compound	symmetry	functional	color coordinate L*	color coordinate a*	b* value	C*$_{ab}$
HfZrBiP	P$\bar{3}$m1, No. 164	r2SCAN meta-GGA	74	-1	3	3